Simulation summary

According to r2SCAN, Ag$_2$CuO (C2/m) has a volume of 13.7 Å³ per atom. At the HSE06 level, In$_2$Ni$_4$Au$_2$BC (I4/mmm) shows an energy of formation of 0.15 eV per atom. At the a learned potential level, amorphous Si79Al21 oxynitride with 14% N shows a density of 2.443 g/cm³, a number density of 73.205 atoms/nm³ and a mean coordination of the cations of 4.022. At the r2SCAN level, Ti2Mn3Al (Cmcm) (remark: the magnetic order is undecided) shows a net moment of 0.19 μB per atom. At the r2SCAN level, Sc8Sn (I4/mmm) shows a states at Fermi level with spin-orbit coupling of 1.19 per eV per atom. At the r2SCAN level, GaAuPd$_4$ (Cmmm) shows a states at Fermi level with spin-orbit coupling of 0.37 per eV per atom. At the LDA level, Hf2Zr2CN3 (R-3m) shows a density of states within about 0.2 eV of the Fermi level of 0.301 states/eV per atom. According to r2SCAN + spin-orbit coupling, MgCa$_2$SbN (P4/mmm) (remark: The undoped crystal's own electrons and holes change the coefficient by 10 μV/K or more up to 10¹⁹ per cm³ at 300 K, up to 10¹⁹ at 600 K and up to 10²⁰ at 900 K, and the second set's often at heavier doping and lower temperature too. Those values hang on the gap, and on giving electrons and holes the same relaxation time. r2SCAN usually makes a gap too narrow. HSE06 gives these bands a gap of 0.05 eV) has a undoped Seebeck coefficient (300 K) of 40 μV/K, a undoped Seebeck coefficient (600 K) of 30 μV/K and a undoped Seebeck coefficient (900 K) of 21 μV/K.